DFT results

orthorhombic Na₂PtSe₂ (sodium platinum selenide) (Cmc2₁) | r²SCAN+rVV10, harmonic | ω_upper/ω_lower of the lowest phonon gap (r2SCAN, 1 if none) 1 | vibrational zero-point energy at the r²SCAN level 26.6 meV per atom | DFT (r2SCAN) vibrational entropy at T = 298 K 187.5 J/(mol K)
Ba4SiTeI2 (P2/m) | r²SCAN+rVV10 | hull distance 15 meV per atom | atomization energy per atom 3.91 eV per atom | density of states at the Fermi energy 0.05 per eV per atom | unenhanced Sommerfeld coefficient γ 0.88 mJ/(mol K²) | density ρ 4.56 g/cm^3 | formation energy E_f calculated with spin–orbit coupling (SOC) -1.515 eV per atom
monoclinic Co-Cu compound Co₅Cu₂ (C2/m) | PBEsol+DMFT | electronic specific heat coefficient 104.23 mJ/(mol K²)
monoclinic Hf₂VS₂Se₄ (Cm) | PBEsol+DMFT | electronic specific heat coefficient 32.787 mJ/(mol K²)